sigma-nickel pyrophosphate
functional: LDA
remark: not the ground state
total spin moment: 4.00 μB/formula unit

Ti3TaO8 (space group #115)
functional: r²SCAN
remark: the magnetic order is undecided
total spin moment: 0.39 μB/formula unit

GdBiO4 (space group #14)
functional: BEEF-vdW
remark: other calculations of this phase find no net moment
total spin moment: 7.00 μB/formula unit

LiAlCr4O6 (space group C222)
functional: r2SCAN+U
total spin moment: 0.00 μB/formula unit

DyTi2Ga4 (space group #139)
functional: BEEF-vdW
remark: other calculations of this phase find no net moment
total spin moment: 4.50 μB/formula unit

PbCuCrS3 (space group #63)
functional: r2SCAN+rVV10
total spin moment: 3.0 μB/formula unit

Cd5CuO6 (space group #157)
functional: optB88-vdW+U
remark: another spin order may be lower
total spin moment: 1.01 μB/formula unit

RaLaZnAmO5 (space group #69)
functional: r²SCAN
total spin moment: 6.00 μB/formula unit

chromium tribromide (CrBr3) (space group #193)
functional: r2SCAN+U+rVV10
total spin moment: 0.00 μB/formula unit

SmZnPO (space group #129)
functional: r²SCAN
remark: 4f moments left out
total spin moment: 0.00 μB/formula unit

K6PdTe2 (space group #189)
functional: r²SCAN
total spin moment: 0.00 μB/formula unit

Mn4Co4N (space group I4/mmm)
functional: r²SCAN
total spin moment: 17.98 μB/formula unit